Calculated properties

Compound, Symmetry, Functional, Result
Al20Si4P15, Pmma, r2SCAN meta-GGA, unit cell volume (78 atoms) 1617 Å³
Bi2Sb2S3Te3, Cm, DFT-LDA, volume of the unit cell 553.5 Å³; number of atoms in the cell 20
Sn4SiGe5, Imm2, GFN1-xTB (tight binding), unit cell volume 544.3 Å³; number of formula units Z 2
Al7AsSb6, R3m, PET-MAD-S 1.6 (machine-learned potential), cell volume (hexagonal axes) 1200 Å³; number of formula units Z 3
MnFe2Pd4Ni5, Pmm2, DFT (PBEsol), unit-cell volume (Z = 1) 147.2 Å³; volume per atom 12.27 Å³
tetragonal YSi2, -, r2SCAN meta-GGA, unit-cell volume (12 atoms) 230.2 Å³
NaLiSr4Co16Al12Si4, P4mm, r2SCAN meta-GGA, volume of the conventional unit cell 598.9 Å³; number of formula units Z 1
CdO, Fm-3m, r2SCAN meta-GGA, unit cell volume 104.2 Å³; number of atoms in the cell 8
MoO2, Fd-3m, DFT (PBEsol), volume of the conventional unit cell 534.5 Å³; number of formula units Z 16
Nd5Tl3, I4/mcm, DFT (PBE), conventional cell volume 1005 Å³; number of atoms in the cell 32
BeCd3SeTe3, Cm, r2SCAN+SOC, unit cell volume (16 atoms) 482.6 Å³
Ru4Ir5, I4/mmm, r2SCAN meta-GGA, unit cell volume 249.8 Å³; number of atoms in the cell 18; volume per atom 13.88 Å³
GaAl3P3Sb, Cm, GFN1-xTB (tight binding), unit cell volume 359.6 Å³; number of atoms in the cell 16
Ta2NbRu3Ni3Cu3, P-1, HSE06 hybrid DFT, cell volume V (12 atoms) 157.8 Å³; volume per atom 13.15 Å³
Mg2In2Sn3, Cmmm, r2SCAN meta-GGA, volume of the unit cell (Z = 2) 351.0 Å³
CoCuC2, Amm2, DFT (PBE), volume of the unit cell 69.63 Å³; number of formula units Z 2
RbKCdO2, I4mm, PBEsol+D3(BJ), unit cell volume (Z = 2) 213.8 Å³; volume per atom 21.38 Å³
CaIrO4, P2_1/c, DFT (PBEsol), unit cell volume 138.8 Å³; number of formula units Z 2
PbCd4S3Se2, I4mm, r2SCAN meta-GGA, volume of the conventional unit cell (20 atoms) 457.1 Å³
BaIn2O4, P2/c, r2SCAN meta-GGA, conventional cell volume (Z = 2) 232.1 Å³; volume per atom 16.58 Å³
W3Cu2Al3, P3m1, EAM (force field), unit cell volume (Z = 1) 135.4 Å³
Mn4CoNi3Al4Si4, P-43m, DFT (PBE), unit cell volume 181.6 Å³; number of atoms in the cell 16
BaZnSnS4, Ama2, r2SCAN+rVV10, unit cell volume (28 atoms) 745.4 Å³; volume per atom 26.62 Å³
Cu4NbS4Cl, C2, r2SCAN+rVV10, volume of the unit cell (40 atoms) 784.4 Å³
Re2OCl8, C2/m, r2SCAN+rVV10, volume of the conventional unit cell (22 atoms) 552.0 Å³
Cu2InAlSe4, I-4, DFT-LDA, volume of the unit cell 353.1 Å³; number of atoms in the cell 16
Ni5S8, R-3m, DFT (PBE), unit cell volume (hexagonal axes) 610.4 Å³; number of atoms in the cell 39; volume per atom 15.65 Å³
Co20Zn3C6, Fm-3m, DFT (PBE), unit cell volume (116 atoms) 1112 Å³; volume per atom 9.590 Å³
Hg2TeO3, Pma2, r2SCAN+rVV10, unit cell volume 233.2 Å³; number of atoms in the cell 12; volume per atom 19.43 Å³
γ-Ca2SiO4, Pnma, MACE-MPA-0 (machine-learned potential), volume of the conventional unit cell 396.5 Å³; number of atoms in the cell 28
TaPt6Pb, Amm2, r2SCAN meta-GGA, cell volume V 791.7 Å³; number of atoms in the cell 48
La2RuIr3Si4, P-4m2, r2SCAN meta-GGA, unit cell volume 176.8 Å³; number of formula units Z 1